When Al2 Cu1 Mo1 (P4/mmm) is calculated with OFR2, the unit cell volume (Z = 1) is 55.23 Å³ and the volume per atom is 13.81 Å³.
We ran rSCAN on NaAgClBr (R3m) and found that its volume of the unit cell (hexagonal axes, 12 atoms) is 280.7 Å³ and its volume per atom is 23.39 Å³.
We ran LDA on Hf1 In4 W1 (F-43m) and found that its cell volume V is 477.5 Å³ and its number of atoms in the cell is 24.
We ran r2SCAN+rVV10 on Se1 Te2 Zr1 (P21/m) and found that its cell volume V is 224.0 Å³ and its number of atoms in the cell is 8.
When Nb1 Ti2 Zn1 (I4/mmm) is calculated with PET-OMat-S (machine-learned potential), the volume of the conventional unit cell is 132.8 Å³ and the number of formula units Z is 2.
When LiFePO4 (R-3) is calculated with PET-OMat-S (machine-learned potential) (remark: not the ground state), the unit cell volume (hexagonal axes) is 500.3 Å³ and the number of formula units Z is 6.
When Ag1 O4 Pt1 Rh1 (P2/m) is calculated with r2SCAN, the unit cell volume is 102.1 Å³, the number of atoms in the cell is 7 and the volume per atom is 14.58 Å³.
When Ag1 Al3 Au2 La12 Zn6 (C2) is calculated with PBEsol, the unit-cell volume is 1234 Å³ and the number of formula units Z is 2.
We ran PBE on full-Heusler Ni2MnSb and found that its conventional cell volume (Z = 4) is 223.1 Å³.
We ran r2SCAN on Ca3 Mn1 N8 Ta3 (R-3m) and found that its conventional cell volume (hexagonal axes) is 555.3 Å³ and its number of formula units Z is 3.
When Eu1 Nb2 O9 Sb2 (Cmc21) is calculated with PBE+U, the cell volume is 822.6 Å³, the number of formula units Z is 4 and the volume per atom is 14.69 Å³.
We ran r2SCAN on K2WO4 (potassium tungstate) (Fd-3m) and found that its conventional cell volume is 984.5 Å³ and its number of formula units Z is 8.
When O2 Si9 Y1 (P-3m1) is calculated with r2SCAN, the unit cell volume (Z = 2) is 438.2 Å³.
We ran r2SCAN on B2 Ba2 Be2 O7 (P312) and found that its unit cell volume is 161.7 Å³ and its number of atoms in the cell is 13.
We ran r2SCAN on B4 O11 P2 (C2) and found that its unit-cell volume (34 atoms) is 507.6 Å³ and its volume per atom is 14.93 Å³.
We ran r2SCAN on Ni1 Sc2 Si6 (I4/mmm) and found that its cell volume (18 atoms) is 281.9 Å³.
When Co5 Cs2 O10 (C2/m) is calculated with r2SCAN+U, the cell volume V is 554.9 Å³ and the number of formula units Z is 2.
We ran HISS on Bi1 Ge1 Rb2 Sb1 Sn1 (Cm) and found that its unit cell volume (Z = 4) is 893.6 Å³.
When C8 Nb3 Sc6 (P-1) is calculated with r2SCAN, the cell volume is 217.4 Å³ and the number of formula units Z is 1.
We ran PET-OMat-S (machine-learned potential) on SbRuO3 (P4mm) and found that its unit cell volume is 64.15 Å³ and its number of atoms in the cell is 5.
When Ge5 S7 Sn2 (R-3m) is calculated with PBEsol, the volume of the conventional unit cell (hexagonal axes, 42 atoms) is 851.0 Å³.
We ran HSEsol on Cl6 Pa1 Rb2 (Fm-3m) and found that its unit-cell volume is 1147 Å³ and its number of atoms in the cell is 36.
When Ba2 In1 O6 Re1 (Fm-3m) is calculated with r2SCAN, the cell volume is 560.4 Å³ and the number of formula units Z is 4.
When ZrSiO4 (zirconium silicate) (Cmmm) is calculated with AM05, the cell volume V (Z = 2) is 124.1 Å³ and the volume per atom is 10.34 Å³.